Formula  Space group  Functional  Colour CIELAB (L*)  Colour CIELAB (a*)  Colour CIELAB (b*)  Colour CIELAB (C*)
Ba2SrPt2  P4/mbm  r2SCAN  67  -3  -4  5
LaYAs  I4/mmm  r²SCAN+rVV10  74  2  9  9
CsCl-type GdAl  Pm-3m  r2SCAN  82  1  0.00  1
Cs2Pd2Au  R-3m  r²SCAN+rVV10  67  2  6  6
Pd2RhS4  Imma  r2SCAN  74  -2  1  2
PdSbS  Pca21  r2SCAN  74  2  4  4
PdSn3  Cmcm  r2SCAN  88  0.00  1  1
Sc2HfAlN  P4/mmm  r2SCAN  79  -4  -1  4
Cu2GeSiTe4  Fmm2  r²SCAN+rVV10  68  -1  -4  4
Sr3Rh2O7  I4/mmm  r2SCAN  59  -4  3  5
Hf3Po2  I4/mmm  r²SCAN+rVV10  69  -2  -3  4
VFeRu  P-3m1  r2SCAN  81  -1  0.00  1